Simulation summary

the Boltzmann equation for a metal (on r2SCAN's electron-phonon coupling, with PBEsol's spin-orbit correction) gives B2 TaW (spin-orbit: if heavy) an intrinsic (phonon-limited) resistivity ρ at room temperature of 7.19 μΩ·cm, a r2SCAN electron-phonon resistivity at room temperature in the lowest-resistivity direction, including any SOC correction of 7.19 μΩ·cm, a r2SCAN electrical resistivity anisotropy ratio (max/min, including any SOC correction) of 1.00, a r2SCAN electron mean free path at room temperature, including any spin-orbit correction of 10.2 nm, a Drude relaxation time at room temperature (r2SCAN, with any spin-orbit correction) of 11.0 fs and a 300 K resistivity of 8-nm-wide square nanowires from r2SCAN, corrected for spin-orbit interaction where applicable of 16.3 μΩ·cm.
phonons alone in r2SCAN, at 300 K predicts that PdBe4Al (F-43m) (spin-orbit: if heavy) has an intrinsic (phonon-limited) resistivity ρ at room temperature of 9.61 μΩ·cm and a r2SCAN electron mean free path at room temperature, including any spin-orbit correction of 15.1 nm.